DFT results

In the lab, SnSe2 (P-3m1) shows a formation enthalpy of -124.7 kJ/mol, or -0.4308 eV/atom (298 K). When 1T-SnSe₂ is calculated with vdW-DF2, the ΔHf is -0.2 eV atom⁻¹.